First-principles data

EAM (force field) run on Ag3Ni5 (#69) finished: unit cell volume = 441.2 Å³, number of formula units Z = 4, volume per atom = 13.79 Å³
HSE06 hybrid DFT run on PbGe3Te8 (P422) finished: unit cell volume (12 atoms) = 350.1 Å³
r²SCAN+rVV10 run on O6Pb2TiZr (#25) finished: unit cell volume (10 atoms) = 136.2 Å³, volume per atom = 13.62 Å³
r2SCAN meta-GGA run on CuP3 (#204) finished: unit cell volume (32 atoms) = 526.7 Å³
r²SCAN+U+rVV10 run on Br8KV2 (#12) finished: unit cell volume (22 atoms) = 772.2 Å³
r2SCAN meta-GGA run on FeIrMgSn (#216) finished: unit cell volume = 252.2 Å³, number of atoms in the cell = 16
mBEEF run on Ir3MoRu3Ti (#99) finished: unit cell volume = 110.6 Å³, number of formula units Z = 1
AM05 run on AlGaO8V2 (#8) finished: unit cell volume = 265.5 Å³, number of formula units Z = 2, volume per atom = 11.06 Å³
DFT-LDA run on Cd4SSeTe2 (#6) finished: unit cell volume (8 atoms) = 237.0 Å³
PBE+D3(BJ) run on HfSSe (#186) finished: unit cell volume = 136.4 Å³, number of formula units Z = 2, volume per atom = 22.74 Å³
r²SCAN+rVV10 run on O6PdSi2 (#12) finished: unit cell volume = 437.0 Å³, number of atoms in the cell = 36
GFN1-xTB (tight binding) run on NbSSe7W3 (#156) finished: unit cell volume = 219.6 Å³, number of atoms in the cell = 12
rSCAN run on Rh (Fm-3m) finished: unit cell volume (4 atoms) = 55.42 Å³
WC run on O6Sr2TiZr (#225) finished: unit cell volume (40 atoms) = 515.4 Å³
r²SCANh run on ThNH (R-3m) finished: unit cell volume (hexagonal axes) = 273.6 Å³, number of formula units Z = 6
MACE-MPA-0 (machine-learned potential) run on InLiO6Si2 (#25) finished: unit cell volume = 106.4 Å³, number of atoms in the cell = 10
DFT (PBEsol) run on HfO6Pb2Ti (#123) finished: unit cell volume (10 atoms) = 130.0 Å³
rev-vdW-DF2 run on HfPtSSe3 (#156) finished: unit cell volume = 138.8 Å³, number of atoms in the cell = 6
HSE06 hybrid DFT run on TlTaO3 (C2/m) finished: unit cell volume (40 atoms) = 686.8 Å³, volume per atom = 17.17 Å³
r2SCAN meta-GGA run on Li2O3Ru (#12) finished: unit cell volume = 211.4 Å³, number of atoms in the cell = 24
r2SCAN meta-GGA run on O13Pb4TeTi3 (#160) finished: unit cell volume (hexagonal axes, 63 atoms) = 834.1 Å³
r²SCAN+rVV10 run on Al2K2PuSb4 (#12) finished: unit cell volume = 568.1 Å³, number of formula units Z = 2
PET-MAD-S 1.6 (machine-learned potential) run on AlKSSe (#5) finished: unit cell volume = 516.2 Å³, number of formula units Z = 4
r²SCAN+rVV10 run on BrCdI (#156) finished: unit cell volume (3 atoms) = 96.84 Å³
DFT (PBE) run on Ga2PSb (#160) finished: unit cell volume (hexagonal axes) = 303.5 Å³, number of formula units Z = 3
DFT (PBEsol) run on Al6As3GaSb4 (#160) finished: unit cell volume (hexagonal axes) = 1109 Å³, number of formula units Z = 3
r²SCAN+rVV10 run on Cs6Fe4O7Se2 (#164) finished: unit cell volume (Z = 1) = 434.5 Å³, volume per atom = 22.87 Å³
DFT-LDA run on Al2CuNi3 (#156) finished: unit cell volume (Z = 1) = 68.61 Å³
r2SCAN meta-GGA run on MgSc8SiS10 (P-1) finished: unit cell volume (Z = 1) = 395.8 Å³
DFT (PBEsol) run on BaSr2Fe3O9 (P-3m1) finished: unit cell volume = 167.2 Å³, number of formula units Z = 1, volume per atom = 11.15 Å³
DFT (PBEsol) run on Hf3SSe4Te (#8) finished: unit cell volume (Z = 2) = 455.2 Å³, volume per atom = 25.29 Å³
DFT (PBEsol) run on CuGaHg2Se4 (#82) finished: unit cell volume = 397.8 Å³, number of atoms in the cell = 16